CoFeAs (space group F-43m, No. 216) / r2SCAN meta-GGA / volume of the unit cell (Z = 4) 165.6 Å³